Calculated properties

formula	symmetry	theory	n-type Fermi-level limit below E$_C$ [eV]	p-type doping limit above the VBM [eV]	lower of the n-type and p-type doping limits [eV]
ZnAlPSe	R3m, no. 160	the study of doping limits (r²SCAN+rVV10, against HSE06's band edges)	0.60	0.64	0.60